| Crystal | Space group | Method | Result |
|---|---|---|---|
| HfNH | No. 216 | DFT (r2SCAN) | volume of the unit cell (12 atoms) 121.7 Å³; volume per atom 10.14 Å³ |
| CdDyCsSe3 | No. 63 | PBE0 | volume of the unit cell 773.0 Å³; number of formula units Z 4; volume per atom 32.21 Å³ |
| aluminium antimonide | No. 136 | optB88-vdW | volume of the unit cell (Z = 4) 254.3 Å³ |
| Ti2Sc2B5C | No. 164 | DFT (r2SCAN) | volume of the unit cell (20 atoms) 208.6 Å³ |
| Zr2HfO6 | No. 164 | DFT-PBE | volume of the unit cell (Z = 1) 99.48 Å³ |
| Nb2O5 | Cm | DFT-PBEsol | volume of the unit cell 532.9 Å³; number of formula units Z 6 |
| WVCN | No. 25 | DFT-PBE | volume of the unit cell (Z = 1) 38.73 Å³; volume per atom 9.683 Å³ |
| RuNaRb2F6 | No. 225 | DFT (r2SCAN) | volume of the unit cell 614.4 Å³; number of formula units Z 4; volume per atom 15.36 Å³ |
| potassium hexafluoroarsenate(V) | No. 166 | r2SCAN+rVV10 | volume of the unit cell (hexagonal axes) 323.3 Å³; number of atoms in the cell 24 |
| AuAlS2 | R-3m | DFT-PBEsol | volume of the unit cell (hexagonal axes, 12 atoms) 228.7 Å³ |
| iridium monosilicide | No. 14 | DFT-PBEsol | volume of the unit cell (Z = 4) 108.8 Å³ |
| Mn3CoPtNi7 | Pmm2 | DFT-PBEsol | volume of the unit cell 134.2 Å³; number of formula units Z 1; volume per atom 11.18 Å³ |
| AuS2I | C2221 | r2SCAN+rVV10 | volume of the unit cell 457.5 Å³; number of formula units Z 4; volume per atom 28.60 Å³ |
| Sn3Cu2Tl2Se8 | No. 12 | DFT (r2SCAN) | volume of the unit cell 858.0 Å³; number of atoms in the cell 30 |
| Au4CoGa | Cmmm | MACE-MPA-0 (machine-learned potential) | volume of the unit cell (12 atoms) 197.0 Å³; volume per atom 16.42 Å³ |
| Bi2AlGa | No. 122 | PET-OMat-S (machine-learned potential) | volume of the unit cell 540.6 Å³; number of formula units Z 4; volume per atom 33.79 Å³ |
| Hg7InS6Cl5 | P-1 | DFT-PBE | volume of the unit cell (Z = 2) 1073 Å³ |
| V3SiC | No. 63 | r2SCAN+rVV10 | volume of the unit cell 227.8 Å³; number of atoms in the cell 20 |
| NbMoAs2 | Pc | HISS | volume of the unit cell (8 atoms) 130.3 Å³ |
| Au5Ti3 | No. 123 | DFT (r2SCAN) | volume of the unit cell (8 atoms) 136.0 Å³ |
| Co3BiO8 | No. 12 | r2SCAN+U | volume of the unit cell (Z = 2) 280.1 Å³; volume per atom 11.67 Å³ |
| AcNa9Si4S12 | No. 5 | DFT (r2SCAN) | volume of the unit cell 1160 Å³; number of atoms in the cell 52; volume per atom 22.30 Å³ |
| SnAuPd4Cu2 | No. 38 | DFT (r2SCAN) | volume of the unit cell (Z = 2) 241.0 Å³ |
| OsRbCsO4 | No. 82 | DFT-PBEsol | volume of the unit cell (Z = 2) 368.4 Å³ |
| W2V | No. 139 | DFT (LDA) | volume of the unit cell 86.85 Å³; number of formula units Z 2; volume per atom 14.48 Å³ |
| 2H-SiC | P63mc | DFT (r2SCAN) | volume of the unit cell (Z = 2) 41.36 Å³ |
| Cu3Ni2Mg | No. 191 | hybrid DFT (HSE06) | volume of the unit cell 80.10 Å³; number of formula units Z 1; volume per atom 13.35 Å³ |
| CuTe2 | Imm2 | DFT-PBEsol | volume of the unit cell (Z = 4) 346.4 Å³ |
| Mg3Cd2STe4 | No. 160 | DFT (r2SCAN) | volume of the unit cell (hexagonal axes, 30 atoms) 967.5 Å³; volume per atom 32.25 Å³ |
| NpRh2Na2S6 | No. 12 | DFT (r2SCAN) | volume of the unit cell 452.1 Å³; number of formula units Z 2 |
| B1 titanium(IV) carbide | - | rev-vdW-DF2 | volume of the unit cell 80.86 Å³; number of atoms in the cell 8 |
| Al3Ga2InAs6 | No. 157 | DFT-PBE | volume of the unit cell 294.1 Å³; number of atoms in the cell 12 |